Calculations on Cu vacancy in CsCuS4 [P212121] (in the growth that favours it most) with r²SCAN+rVV10 with HSE06 band edges (remark: From another starting structure this defect rearranged the whole cell, so a lower form exists, its energies are upper limits, and its levels may be wrong) yield a defect formation energy at mid-gap of 0.08 eV. With r²SCAN+rVV10 with HSE06 band edges, we obtain for F on S's site in Cd2ZnSe2S [Cmc21] (in the growth that favours it most) a defect formation energy at mid-gap of 0.62 eV. With r²SCAN with HSE06 band edges, we obtain for a Ba-site vacancy (V_Ba) in BaMgAsF [P4/nmm] (at the chemical potential limit most favorable to the defect) (remark: further charges may be stable) a defect formation energy at mid-gap of 2.30 eV. Calculations on an Al substitutional on Be (Al_Be) in MgBeSi2P4 [I-4] (at the chemical potential limit most favorable to the defect) with r²SCAN with HSE06 band edges yield a defect formation energy at mid-gap of -0.42 eV. With r²SCAN with HSE06 band edges, we obtain for a Sb substitutional on Ge (Sb_Ge) in ilmenite-type zinc metagermanate (at the chemical potential limit most favorable to the defect) (remark: further charges may be stable) a defect formation energy at mid-gap of -0.41 eV. With r²SCAN with HSE06 band edges, we obtain for a Hf self-interstitial (Hf_i) in Hf3O3N2 [Cmcm] (at the chemical potential limit most favorable to the defect) (remark: further charges may be stable) a defect formation energy at mid-gap of 1.76 eV. Calculations on O vacancy in ZnMoTeO6 [P21212] (site 4c at 0.15 0.28 0.57, in the growth that favours it most) with r²SCAN+rVV10 with HSE06 band edges yield a defect formation energy at mid-gap of 0.99 eV. With r²SCAN+rVV10 with HSE06 band edges, we obtain for a N substitutional on Te (N_Te) in ordered Mg0.2Cd0.8Te [I-4m2] (Wyckoff position 4f (0, 0.5, 0.05), growth conditions most favorable for the defect) a defect formation energy at mid-gap of 2.13 eV. Calculations on a Si-site vacancy (V_Si) in LiSi2N3 [Cmc21] (at the chemical potential limit most favorable to the defect) with r²SCAN with HSE06 band edges yield a defect formation energy at mid-gap of 5.04 eV. Calculations on C on P's site in Zn2Si2As3P [C2] (in the growth that favours it most) with r²SCAN with HSE06 band edges yield a defect formation energy at mid-gap of 1.43 eV. With r²SCAN with HSE06 band edges, we obtain for a P-site vacancy (V_P) in CuAu-ordered GaAs0.5P0.5 (at the chemical potential limit most favorable to the defect) (remark: further charges may be stable) a defect formation energy at mid-gap of 2.83 eV. Calculations on a Sn-on-Be antisite (Sn_Be) in chalcopyrite BeSnAs2 (at the chemical potential limit most favorable to the defect) with r²SCAN with HSE06 band edges (remark: further charges may be stable) yield a defect formation energy at mid-gap of 1.22 eV. With r²SCAN with HSE06 band edges, we obtain for a substitutional Mg dopant (Mg_C) in carbon (C) [Fd-3m] (at the chemical potential limit most favorable to the defect) a defect formation energy at mid-gap of 10.88 eV. With r²SCAN+rVV10 with HSE06 band edges, we obtain for interstitial F in 2H-MoS2 [P63/mmc] (in the growth that favours it most) (remark: further charges may be stable) a defect formation energy at mid-gap of 1.72 eV. Calculations on a La substitutional on Hg (La_Hg) in ordered Hg0.5Cd0.5S [Pmn21] (at the chemical potential limit most favorable to the defect) with r²SCAN+rVV10 with HSE06 band edges yield a defect formation energy at mid-gap of 0.73 eV. With r²SCAN+rVV10 with HSE06 band edges, we obtain for a Se-site vacancy (V_Se) in SrLaAuSe2S [Cmcm] (at the chemical potential limit most favorable to the defect) (remark: further charges may be stable) a defect formation energy at mid-gap of 1.94 eV. Calculations on a Fe substitutional on Cu (Fe_Cu) in YCuTeS [P21/c] (at the chemical potential limit most favorable to the defect) with r²SCAN with HSE06 band edges (remark: further charges may be stable) yield a defect formation energy at mid-gap of 0.85 eV. With r²SCAN with HSE06 band edges, we obtain for Se on S's site in Zn4Se3S [P-43m] (in the growth that favours it most) a defect formation energy at mid-gap of -0.09 eV. Calculations on a Sr self-interstitial (Sr_i) in strontium aluminum fluoride (SrAlF5) [P21/c] (at the chemical potential limit most favorable to the defect) with r²SCAN with HSE06 band edges (remark: further charges may be stable) yield a defect formation energy at mid-gap of -0.86 eV. With r²SCAN+rVV10 with HSE06 band edges, we obtain for a F self-interstitial (F_i) in SbOF3 [P-1] (chemical potential limit: equilibrium with host decomposition phases) a defect formation energy at mid-gap of 2.07 eV. Calculations on a C substitutional on O (C_O) in CdI2-type nickel dioxide (chemical potential limit: equilibrium with host decomposition phases) with r²SCAN+rVV10 with HSE06 band edges (remark: further charges may be stable) yield a defect formation energy at mid-gap of 9.76 eV. With r²SCAN with HSE06 band edges, we obtain for a F substitutional on O (F_O) in silver(III) oxide (Ag2O3) [Fdd2] (8a site at x = 0, y = 0, z = 0.09, in equilibrium with the competing phases the host would decompose into) (remark: further charges may be stable) a defect formation energy at mid-gap of -0.27 eV. With r²SCAN with HSE06 band edges, we obtain for a Sb substitutional on Ge (Sb_Ge) in La3CuGeS7 [P63] (at the chemical potential limit most favorable to the defect) a defect formation energy at mid-gap of 0.44 eV. With r²SCAN with HSE06 band edges, we obtain for a P self-interstitial (P_i) in ordered In0.5Al0.5P [I-42d] (at the chemical potential limit most favorable to the defect) (remark: further charges may be stable) a defect formation energy at mid-gap of 3.22 eV.